First-principles data

Calculations on Sc4Al2O (I4/mmm) with r2SCAN meta-GGA yield a heat of formation of -1.14 eV/atom.